DFT results

compound  symmetry  method  result
La7Nb3O30W4  R3  HSE06 hybrid DFT  cell volume (hexagonal axes) 1746 Å³; number of atoms in the cell 132
BrCl2K3  Immm  SevenNet-l3i5 (machine-learned potential)  cell volume 412.0 Å³; number of atoms in the cell 12
C15 Al2Ca  Fd-3m  vdW-DF3-opt2  cell volume (24 atoms) 501.8 Å³
AlGeLaZn2  Imm2  DFT-LDA  cell volume 185.5 Å³; number of atoms in the cell 10
Be2CoCu2  I4/mmm  DFT (PBE)  cell volume 97.60 Å³; number of atoms in the cell 10; volume per atom 9.760 Å³
ordered Sc0.5Ga0.25Al0.25N  Cm  DFT (PBEsol)  cell volume 162.0 Å³; number of atoms in the cell 16
S4SbSnY  I-4m2  DFT (PBEsol)  cell volume (14 atoms) 340.0 Å³
AlLuO3  P6_3/mmc  PET-MAD-S 1.6 (machine-learned potential)  cell volume (Z = 2) 112.2 Å³